Computed values

Na3YBi2Se6 (C2/m); r2SCAN+rVV10; effective hole mass along a direction 4° from the a axis: 0.30 m_e; m*h,b: 0.82 m_e; effective hole mass along a direction tilted 4° from the normal to the a–b plane: 1.5 m_e